DFT (PBEsol) run on WHfSi2 in Pmc21 finished: conventional cell volume = 122.3 Å³, number of atoms in the cell = 8, volume per atom = 15.29 Å³
DFT (r2SCAN) run on Ti3Cu in Pm-3m finished: volume of the unit cell (Z = 1) = 62.23 Å³
DFT-LDA run on Ca2Pd3Ga in R-3m finished: cell volume V (hexagonal axes, 18 atoms) = 318.4 Å³, volume per atom = 17.69 Å³
optB88-vdW run on Cu2ClBr in P3m1 finished: unit cell volume = 86.99 Å³, number of formula units Z = 1
DFT (r2SCAN) run on La2TiRh4P3 in P-4m2 finished: unit-cell volume = 172.6 Å³, number of atoms in the cell = 10
hybrid DFT (HSE06) run on WPt3Zn2 in P4/mmm finished: cell volume V (Z = 1) = 87.68 Å³, volume per atom = 14.61 Å³
DFT (r2SCAN) run on CaMg5Se6 in C2/m finished: unit-cell volume = 513.0 Å³, number of formula units Z = 2
r²SCANh run on indium disilicate (In2Si2O7) in C2/m finished: volume of the conventional unit cell = 261.6 Å³, number of atoms in the cell = 22
DFT (r2SCAN) run on CaPd2 in Imma finished: volume of the unit cell (Z = 4) = 241.7 Å³, volume per atom = 20.14 Å³
DFT (r2SCAN) run on LaMg4Zn2 in Cmmm finished: unit cell volume = 318.4 Å³, number of atoms in the cell = 14, volume per atom = 22.74 Å³
DFT (r2SCAN) run on Cs2AgP2O7 in Cc finished: unit cell volume (Z = 4) = 945.1 Å³
PBEsol+D3(BJ) run on copper aluminum ditelluride (CuAlTe2) in P3m1 finished: cell volume V (4 atoms) = 104.4 Å³, volume per atom = 26.09 Å³